Simulation summary

SnAlAsO4 [P-1] by r2SCAN+rVV10 → unit cell volume (Z = 4) 391.7 Å³
AcK2SbSe4 [P2/m] by r2SCAN+SOC → unit cell volume 256.9 Å³, number of formula units Z 1, volume per atom 32.12 Å³
Lu2EuTe4 [P2/m] by r2SCAN+rVV10 → unit cell volume (7 atoms) 238.0 Å³, volume per atom 34.00 Å³
Ir4Os4Ru [I4/mmm] by PBE → unit cell volume (18 atoms) 257.9 Å³